Computed values

Q: What does PBEsol give for AlGa3In4N8 in #156?
A: The volume of the conventional unit cell is 212.5 Å³, the number of formula units Z is 1 and the volume per atom is 13.28 Å³.

Task: estimate the r²SCAN result for CaKHF2 in #62.
Answer: volume of the conventional unit cell (Z = 4) 337.4 Å³

Task: estimate the r2SCAN+D4 result for PtHf2N2I4 in C2/m.
Answer: volume of the conventional unit cell 490.7 Å³, number of atoms in the cell 18 and volume per atom 27.26 Å³

Q: What does r²SCAN give for Al4Cd2Nb3Zr5 in #25?
A: The volume of the conventional unit cell (Z = 1) is 267.1 Å³.

Task: estimate the PET-MAD-S 1.6+D3(BJ) (machine-learned potential) result for NaHS in #11.
Answer: volume of the conventional unit cell 98.46 Å³ and number of atoms in the cell 6

Q: What does BEEF-vdW give for beta-ScI3O9 in #173?
A: The volume of the conventional unit cell (26 atoms) is 454.2 Å³.

Task: estimate the r2SCAN-L result for Sc3MgC in #221.
Answer: volume of the conventional unit cell 96.91 Å³ and number of formula units Z 1

Task: estimate the rVV10 result for B2NAs in #164.
Answer: volume of the conventional unit cell 95.41 Å³ and number of formula units Z 2

Task: estimate the PET-MAD-S 1.6 (machine-learned potential) result for GaSb3Se2Te4 in #8.
Answer: volume of the conventional unit cell (Z = 2) 616.3 Å³

Task: estimate the r²SCAN result for Pu2Na2O7 in #12.
Answer: volume of the conventional unit cell 625.7 Å³, number of atoms in the cell 44 and volume per atom 14.22 Å³

Q: What does r²SCAN give for Al3NiMg3Ge2 in #189?
A: The volume of the conventional unit cell (Z = 1) is 151.3 Å³.

Task: estimate the r²SCAN result for Ca2BaSb2 in #62.
Answer: volume of the conventional unit cell 726.0 Å³ and number of formula units Z 4

Task: estimate the HSE06 result for Cu2Ba3O5 in #71.
Answer: volume of the conventional unit cell 324.2 Å³ and number of formula units Z 2

Q: What does r²SCAN give for WCo5Si4 in #123 (remark: doubtful)?
A: The volume of the conventional unit cell (10 atoms) is 109.4 Å³ and the volume per atom is 10.94 Å³.

Task: estimate the MEAM (force field) result for NiCo2Fe in #119.
Answer: volume of the conventional unit cell (8 atoms) 90.39 Å³

Q: What does optB86b-vdW give for ZnBi2O4 in #65?
A: The volume of the conventional unit cell is 218.7 Å³ and the number of formula units Z is 2.